Simulation summary

HSE06+D3(BJ) run on Al₃GaTeSeS₂ in #8 (remark: doubtful: it includes the strain energy of another functional's geometry) finished: mixing energy relative to Ga₄TeSeS₂ and Al₄TeSeS₂ in the Cm structure = -27.53 meV per atom